Simulation summary

[r²SCAN] Sr₂Ni₄GaGe₃ (P4̄m2, No. 115): Ni 3d electron count per atom (filled states) = 8.9, occupied Ni 3d band centre relative to EF = -1.86 eV, Ga 4s electron count per atom (filled states) = 1.4, occupied Ga 4s band centre relative to EF = -6.35 eV, Ga 4p electron count per atom (filled states) = 2.4, occupied Ga 4p band centre relative to EF = -2.97 eV
[r²SCAN+U] Na2NiFeF7 (Imma): Ni 3d electron count per atom (filled states) = 8.1, DOS-weighted average of E − E_VBM over occupied Ni 3d states = -1.75 eV, Fe 3d electron count per atom (filled states) = 5.5, DOS-weighted average of E − E_VBM over occupied Fe 3d states = -6.20 eV, F 2p electron count per atom (filled states) = 5.7, DOS-weighted average of E − E_VBM over occupied F 2p states = -3.39 eV